Calculated properties

| Formula | Space group | Method | Entropy of lattice vibrations at 50 K [J/(mol K)] | Entropy of lattice vibrations at 100 K [J/(mol K)] | Entropy of lattice vibrations at 200 K [J/(mol K)] | Entropy of lattice vibrations at 298 K [J/(mol K)] | Entropy of lattice vibrations at 600 K [J/(mol K)] | Entropy of lattice vibrations at 1000 K [J/(mol K)] |
|---|---|---|---|---|---|---|---|---|
| Ag2AlCr2S6 | C2/m | r2SCAN | 44 | 108 | 228 | 320 | 499 | 637 |
| Heusler YAu2In | Fm-3m | r2SCAN | 48.4 | 100.0 | 163.6 | 202.4 | 271.2 | 322.0 |